Task: estimate the r2SCAN+rVV10 result for ordered Sn₀.₅Si₀.₅F₃ (space group C2/c, #15).
Answer: volumetric mass density 4.42 g/cm3, ΔE vs. competing phases -47 meV atom⁻¹ and cohesive energy per atom 4.79 eV per atom

Task: estimate the r2SCAN+rVV10 result for amorphous Ge₀.₁₁As₀.₂₃Se₀.₆₆ (remark: a learned potential made the glass).
Answer: specific mass 4.31 g/cm3

Q: What does r2SCAN give for calcite-type gallium borate?
A: The volumetric mass density is 4.98 g/cm3, the ΔE vs. competing phases is -28 meV atom⁻¹ and the cohesive energy per atom is 5.85 eV per atom.

Task: estimate the r2SCAN result for NaCdBi (space group Pnma).
Answer: volumetric mass density 6.62 g/cm3, ΔE vs. competing phases 12 meV atom⁻¹, cohesive energy per atom 1.82 eV per atom and Fermi-level density of states 0.03 per eV per atom

Task: estimate the r2SCAN result for VCu (space group Cmmm, #65).
Answer: volumetric mass density 7.70 g/cm3, ΔE vs. competing phases 17 meV atom⁻¹, cohesive energy per atom 4.27 eV per atom and Fermi-level density of states 0.61 per eV per atom

Q: What does r2SCAN give for GaAlIn₂NAs₃ (space group Pmm2, #25)?
A: The volumetric mass density is 5.336 g/cm3, the mean distance to the closest neighbouring atom is 2.307 Å, the unit-cell parameter a is 3.929 Å, the length of lattice vector b is 8.065 Å, the c lattice constant is 5.549 Å and the mean bond length between the N site and its 4 nearest neighbours is 2.189 Å.

Q: What does optB86b-vdW give for AuSe₂ (space group P3̄m1, #164)?
A: The volumetric mass density is 9.40 g/cm3, the ΔE vs. competing phases is 34 meV atom⁻¹ and the Fermi-level density of states is 0.49 per eV per atom.

Q: What does HSE06 give for NaAuS₂ (space group Cmcm, #63)?
A: The volumetric mass density is 4.519 g/cm3, the mean distance to the closest neighbouring atom is 2.502 Å, the unit-cell parameter a is 4.636 Å, the length of lattice vector b is 13.12 Å, the c lattice constant is 6.866 Å and the mean bond length between the Na site and its 8 nearest neighbours is 3.110 Å.

Q: What does r2SCAN+rVV10 give for wurtzite-stannite Cu₂CdSiSe₄?
A: The volumetric mass density is 5.48 g/cm3, the ΔE vs. competing phases is -1 meV atom⁻¹ and the cohesive energy per atom is 3.61 eV per atom.

Q: What does r2SCAN give for Sc2In3Al3S12 (space group P312)?
A: The volumetric mass density is 2.40 g/cm3, the ΔE vs. competing phases is 83 meV atom⁻¹ and the cohesive energy per atom is 4.30 eV per atom.